{"formula": "BaSr4Ca8", "sg": "C2/m", "xc": "MACE-MPA-0 (machine-learned potential)", "unit cell volume [Å³]": 1236, "number of formula units Z": 2, "volume per atom [Å³]": 47.54}
{"formula": "W2Al2BiSb", "sg": "Amm2", "xc": "PBE", "unit cell volume (12 atoms) [Å³]": 217.5}
{"formula": "Nb6Mo5Ti", "sg": "Immm", "xc": "PET-OMat-S (machine-learned potential)", "unit cell volume [Å³]": 408.2, "number of atoms in the cell": 24, "volume per atom [Å³]": 17.01}
{"formula": "Co2Cu3Ni3", "sg": "Pm", "xc": "PET-OMat-S (machine-learned potential)", "conventional cell volume [Å³]": 89.16, "number of atoms in the cell": 8}
{"formula": "Cu2ZnSiO4", "sg": "I-42m", "xc": "r²SCAN", "volume of the unit cell [Å³]": 177.9, "number of formula units Z": 2, "volume per atom [Å³]": 11.12}
{"formula": "Au2N2C2SO", "sg": "Pm", "xc": "LDA", "remark": "doubtful: it relaxed to a cell whose proportions differ from the given one's by over 8%", "cell volume [Å³]": 128.1, "number of atoms in the cell": 8}
{"formula": "LaCo3Ga2", "sg": "P6/mmm", "xc": "r²SCAN", "cell volume V [Å³]": 279.7, "number of formula units Z": 3}
{"formula": "Ni2CuSn", "sg": "I4/mmm", "xc": "PET-OMat-S (machine-learned potential)", "cell volume V (Z = 2) [Å³]": 106.3}
{"formula": "Cs2HfCl4Br2", "sg": "C2/m", "xc": "PBEsol", "unit-cell volume [Å³]": 569.2, "number of formula units Z": 2, "volume per atom [Å³]": 31.62}
{"formula": "Sn2SbSe2I3", "sg": "Cmc2_1", "xc": "r2SCAN+rVV10", "cell volume [Å³]": 1060, "number of atoms in the cell": 32}
{"formula": "perovskite-type ErRh3C", "xc": "r²SCAN", "unit-cell volume [Å³]": 70.35, "number of atoms in the cell": 5}
{"formula": "sphalerite ZnTe", "xc": "PBEsol", "conventional cell volume (Z = 4) [Å³]": 223.4}